Task: estimate the HSE06 result for substitutional As at the SiO2/Si(111) interface, Si site, graded interface model (1.95×10¹⁴ atoms/cm²) (remark: a nearly equal site gives another shift; energies inside the oxide are probably several eV too high; an idealized interface; this method failed its lab check).
Answer: ΔE vs. main interface site (Si site, Si interior) 0.01 eV, energy at the substitutional site in the third Si atomic layer relative to the main interface site 0.02 eV, dopant energy on the Si lattice site in the second Si atomic layer from the interface, relative to the primary interface site 0.00 eV and energy change on moving the impurity from the main interface site to the Si site in the bulk of SiO2 6.08 eV

Task: estimate the HSE06 result for substitutional Mg on Ge or Si sites at the Ge/Si(001) interface (1.69×10¹⁴ atoms/cm²).
Answer: ΔE vs. main interface site (Si site, Si interior) 0.99 eV, dopant energy on the Ge lattice site in the second Ge atomic layer from the interface, relative to the primary interface site 0.00 eV and ΔE vs. main interface site (Ge site, Ge interior) -0.07 eV

Task: estimate the HSE06 result for F_i at the Al0.25Ga0.75N/GaN(0001) heterointerface (2.85×10¹⁴ atoms/cm²).
Answer: energy of an interstitial in GaN away from the interface, relative to the main interface site 0.16 eV, energy at an interstitial site in the interface with respect to the main interfacial site 0.00 eV and energy of an interstitial in Al0.25Ga0.75N away from the interface, relative to the main interface site 0.06 eV

Q: What does r2SCAN give for Se in place of Ge or Si at the interface of Si on Si0.75Ge0.25(001) (1.66×10¹⁴ per cm²) (remark: the alloy is an ordered stand-in)?
A: The energy change on moving the impurity from the main interface site to the Si site in the bulk of Si0.75Ge0.25 is 0.09 eV, the energy change on moving the impurity from the main interface site to the Ge site in the bulk of Si0.75Ge0.25 is 0.00 eV, the energy at the Ge site in the sixth atomic layer of Si0.75Ge0.25 relative to the main interface site is 0.00 eV, the site energy for Ge-site substitution in the third atomic plane of Si0.75Ge0.25 (referenced to the main interfacial site) is 0.00 eV, the E(Ge site, 2nd Si0.75Ge0.25 atomic layer) − E(main interface site) is 0.00 eV and the energy on the Si site in the first atomic layer of Si0.75Ge0.25 relative to the main interface site is 0.05 eV.

Task: estimate the r2SCAN result for Co substituting for Mo at the MoSi2(110)/Si(111) interface (1.95×10¹⁴ atoms/cm²) (remark: the contact is strongly strained; an idealized interface; this method failed its lab check).
Answer: ΔE (main interface site → interstitial site in Si interior) 2.23 eV, E(Mo site, 2nd MoSi2 atomic layer) − E(main interface site) 0.00 eV and energy change on moving the impurity from the main interface site to the Mo site in the bulk of MoSi2 1.20 eV